Simulation summary

Compound & Theory & Remark & Result & experiment \\
\hline
4H-SiC with an a-B₀.₅Ti₀.₅O₁.₀₇N₀.₄₆ overlayer & r²SCAN with hybrid band edges & a learned potential made the glass; this method failed a lab check: barrier for electrons & electron barrier -0.121 eV & - \\
Cr₂AlC (0001) contact to LuTaO₄ (010) & r²SCAN+rVV10 with HSE06 band edges & this method failed a lab check: a barrier's change between two metals on one substrate & electron barrier 1.25 eV; hole barrier 4.46 eV & - \\
Ta₅N₆ (0001) contact to InF₃ (0001) & r²SCAN+rVV10 with HSE06 band edges & this method failed a lab check: a barrier's change between two metals on one substrate & electron barrier 0.0646 eV; hole barrier 6.37 eV & - \\
HoTl (110) contact to SrV₂O₆ (101) & r²SCAN+rVV10 with HSE06 band edges & this method failed a lab check: a barrier's change between two metals on one substrate; 4f levels left out & electron barrier 0.437 eV; hole barrier 3.77 eV & - \\
HfRh/N-terminated diamond (110) & r²SCAN with HSE06 band edges & this method failed its lab check & electron barrier 2.46 eV; hole barrier 2.84 eV & - \\
TaB/AlGaSb₂ (001) & r²SCAN with HSE06 band edges & this method failed its lab check & electron barrier 0.56 eV; hole barrier 0.29 eV & - \\
Fm-3m YSe(100) on F-43m AlAs(110), fit 2 & r²SCAN+rVV10 with HSE06 band edges & this method failed a lab check: a barrier's change between two metals on one substrate & electron barrier 0.609 eV; hole barrier 1.37 eV & - \\
Hf₅Si₃/GaAs (110) & r²SCAN with HSE06 band edges & this method failed its lab check & electron barrier 0.49 eV; hole barrier 0.74 eV & - \\
FeAl₃Si₂ (001) contact to InN (112̄0) & r²SCAN+rVV10 with HSE06 band edges & this method failed a lab check: a barrier's change between two metals on one substrate & electron barrier -0.69 eV; hole barrier 1.38 eV & - \\
Si with an a-Ta₀.₉Al₀.₁O₁.₇₅N₀.₄₄ overlayer & r²SCAN with hybrid band edges & a learned potential made the glass; this method failed its lab check & electron barrier 0.437 eV; hole barrier 2.794 eV & - \\
Pd₃Sn (110) contact to BaTi₂O₅ (101̄) & r²SCAN+rVV10 with HSE06 band edges & this method failed a lab check: a barrier's change between two metals on one substrate & electron barrier 1.37 eV; hole barrier 2.20 eV & - \\
Ti₃Rh₅/GaN (0001) & r²SCAN with HSE06 band edges & this method failed its lab check & electron barrier -0.07 eV; hole barrier 3.23 eV & - \\
LaOs₂/GaN (0001) & r²SCAN with HSE06 band edges & this method failed its lab check & electron barrier 0.37 eV; hole barrier 2.79 eV & - \\
Ni₂B (110) contact to MgO (100) & r²SCAN+rVV10 with HSE06 band edges & this method failed a lab check: a barrier's change between two metals on one substrate & electron barrier 3.19 eV; hole barrier 3.51 eV & - \\
LaRh₂/diamond (111) & r²SCAN with HSE06 band edges & this method failed its lab check & electron barrier 3.98 eV; hole barrier 1.31 eV & - \\
Ni (111)/YF₃ (111) & r²SCAN+rVV10 with HSE06 band edges & - & electron barrier 4.15 eV & - \\
LiPd (101̄1) contact to CaGa₄O₇ (100) & r²SCAN+rVV10 with HSE06 band edges & this method failed a lab check: a barrier's change between two metals on one substrate & electron barrier 0.43 eV; hole barrier 4.06 eV & - \\
Sc₅Pb₃/O-terminated diamond (110) & r²SCAN with HSE06 band edges & this method failed its lab check & electron barrier 3.96 eV; hole barrier 1.34 eV & - \\
TaO₂ (100) contact to InGaZnO₄ (112̄0) & r²SCAN+rVV10 with HSE06 band edges & this method failed a lab check: a barrier's change between two metals on one substrate & electron barrier -0.352 eV; hole barrier 3.34 eV & - \\
Im-3m Ra(110) on Ama2 Sr2SnS4(100) & r²SCAN+rVV10 with HSE06 band edges & this method failed a lab check: a barrier's change between two metals on one substrate & electron barrier 0.81 eV; hole barrier 2.77 eV & - \\
Ni₃Sn₄/AlGaAs₂ (110) & r²SCAN with HSE06 band edges & this method failed its lab check & electron barrier 1.01 eV; hole barrier 0.73 eV & - \\
Cu₃Au (111)/β-gallia-structured Ga₂O₃ (100) & r²SCAN+rVV10 with HSE06 band edges & - & electron barrier 0.782 eV & - \\
monolayer GaTe on graphite & r²SCAN+rVV10 with HSE06 band edges & this method failed a lab check: a barrier's change between two contacts, against spectra & electron barrier 1.06 eV; hole barrier 1.06 eV & - \\
LaPd₃/BeTe (001) & r²SCAN with HSE06 band edges & this method failed its lab check & electron barrier 1.65 eV; hole barrier 0.76 eV & - \\
Ca/Si (100) & r²SCAN with HSE06 band edges & - & electron barrier 0.0942 eV; hole barrier 1.02 eV & Ca on Si: Schottky barrier for electrons = 0.4 eV (300 K, n-type; average where reported values spread) \\
RhSb/Si (100) & r²SCAN with HSE06 band edges & this method failed its lab check & electron barrier 0.59 eV; hole barrier 0.53 eV & - \\
La/BAs (001) & r²SCAN with HSE06 band edges & this method failed a lab check: a barrier's change between two contacts on one III–V crystal; this method failed a lab check: a barrier's change between two nitrides or other such compounds on Si or Ge & electron barrier 1.17 eV; hole barrier 0.592 eV & - \\
NiAl (110) contact to Sr₂Nb₂O₇ (010) & r²SCAN+rVV10 with HSE06 band edges & this method failed a lab check: a barrier's change between two metals on one substrate & electron barrier -0.0705 eV; hole barrier 4.12 eV & - \\
Ti₂Se (100) contact to MnF₂ (100) & r²SCAN+rVV10 with HSE06 band edges & this method failed a lab check: a barrier's change between two metals on one substrate & electron barrier 1.39 eV; hole barrier 3.43 eV & - \\
CuAu₃ (100) contact to ZnGa₂O₄ (100) & r²SCAN+rVV10 with HSE06 band edges & this method failed a lab check: a barrier's change between two metals on one substrate & electron barrier 1.46 eV; hole barrier 2.96 eV & - \\
Sn (101) contact to ZnSnAs₂ (101) & r²SCAN+rVV10 with HSE06 band edges & this method failed a lab check: a barrier's change between two metals on one substrate & electron barrier 0.465 eV; hole barrier 0.178 eV & - \\
PdTe₂ (0001) contact to Y₃GaO₆ (110) & r²SCAN+rVV10 with HSE06 band edges & this method failed a lab check: a barrier's change between two metals on one substrate & electron barrier 3.53 eV; hole barrier 1.91 eV & - \\